crystal  space group  system  theory  result
Zr$_{5}$In  P$\bar{6}$2m  -  DFT-r2SCAN  formation energy -0.13 eV atom⁻¹
CsCl-type MgPd(100) slab  Pm$\bar{3}$m  half a plane of Pd termination above Mg  DFT-r2SCAN  E$_{vac}$ − E$_{F}$ 4.09 eV